Simulation summary

1. SSeZr [P3m1], +3% biaxial strain in the (0001) plane: PET-MAD-S 1.6+D3(BJ) (machine-learned potential) average volume per atom 25.2 Å³ per atom
2. Cu2Se4SiTl [I-42m]: r2SCAN+rVV10 average volume per atom 22.8 Å³ per atom